First-principles data

tetragonal NaNbO₃ (space group P4/mbm)
functional: r2SCAN
density: 4.58 g/cm³
energy above competing phases: 15 meV/atom
cohesive energy: 5.93 eV/atom
lab value: NaNbO3 (lueshite, Pbcm): density 4.44 g/cm³

BaSrGaTaO₆ (space group F-43m)
functional: r2SCAN
density: 7.47 g/cm³
cohesive energy: 6.19 eV/atom

MgMoO₄·H₂O (space group Fddd)
functional: r2SCAN
density: 2.32 g/cm³
energy above competing phases: 70 meV/atom
cohesive energy: 4.86 eV/atom

Li₇TlBi₂Te (space group I4mm)
functional: r2SCAN
density: 5.50 g/cm³
energy above competing phases: 41 meV/atom
cohesive energy: 2.49 eV/atom

Co₆IrPt (space group Fm-3m)
functional: r2SCAN
density: 12.68 g/cm³
energy above competing phases: 25 meV/atom
cohesive energy: 5.18 eV/atom
states at Fermi level: 0.68 per eV per atom

La₆Sb₅Te₇ (space group Pmm2), spin polarization neglected
functional: r2SCAN
density: 6.79 g/cm³
cohesive energy: 4.41 eV/atom
states at Fermi level: 0.224 per eV per atom

TlMoF₄ (space group I4₁md)
functional: r2SCAN+U
density: 5.86 g/cm³
energy above competing phases: 119 meV/atom

Re3Be2Si4 (space group Fddd)
functional: PBE
density: 10.30 g/cm³
energy above competing phases: 21 meV/atom
cohesive energy: 5.82 eV/atom
states at Fermi level: 0.64 per eV per atom